Simulation summary

Q: What does DFT-r2SCAN give for ErPt2Si2 [P4/nmm]?
A: The R(450 nm) is 36 %, the R(550 nm) is 41 %, the R(633 nm) is 47 % and the R(650 nm) is 48 %.

Task: estimate the DFT-r2SCAN result for Bi3 Pd1 Zr5 [#193].
Answer: R(450 nm) 45 %, R(550 nm) 47 %, R(633 nm) 50 % and R(650 nm) 51 %

Q: What does DFT-r2SCAN give for Pd5 Pu1 [#65]?
A: The R(450 nm) is 51 %, the R(550 nm) is 51 %, the R(633 nm) is 54 % and the R(650 nm) is 55 %.

Q: What does DFT-r2SCAN give for Al [Im-3m]?
A: The R(450 nm) is 95 %, the R(550 nm) is 95 %, the R(633 nm) is 95 % and the R(650 nm) is 95 %.

Task: estimate the DFT-r2SCAN result for Ba1 Cu2 In1 [#194].
Answer: R(450 nm) 37 %, R(550 nm) 58 %, R(633 nm) 61 % and R(650 nm) 61 %

Task: estimate the DFT-r2SCAN result for ScMg12 [I4/mmm].
Answer: R(450 nm) 82 %, R(550 nm) 81 %, R(633 nm) 79 % and R(650 nm) 79 %

Task: estimate the DFT-r2SCAN result for Ge2 Ni1 Pt1 [#31].
Answer: R(450 nm) 50 %, R(550 nm) 53 %, R(633 nm) 54 % and R(650 nm) 55 %

Task: estimate the DFT-r2SCAN result for Al3 Au6 Ca1 [#1].
Answer: R(450 nm) 63 %, R(550 nm) 67 %, R(633 nm) 71 % and R(650 nm) 72 %